When PdAg2Au4 (space group Cmmm) is calculated with r2SCAN, the absorption of a small sphere in water (400 to 700 nm) is 28 μm²/μm³ and the absorption of a small sphere in water (700 to 1350 nm) is 3.4 μm²/μm³.

When Mg2ZrPd3 (space group P4/mmm) is calculated with r2SCAN, the density is 7.67 g/cm³.